DFT results

Calculations on a neutral missing Al atom (VAl) in intermetallic LaAl4 (I4/mmm) (site 4e at 0 0 0.38, Al-rich) with r²SCAN yield a formation energy before geometry optimization of 0.76 eV. Calculations on the (01-18) surface of CdAlAsS (R3m) with r²SCAN yield a surface energy γ of 0.7 J/m². With r²SCAN, we obtain for intermetallic Ti5Ru4Au (P4/mmm) a shortest Ti–Ru distance of 2.64 Å and a shortest Ti–Au distance of 2.85 Å. With r²SCAN, we obtain for the titanium tin nitride Ti3SnN (Pm-3m) an atomic volume of 15 Å³/atom.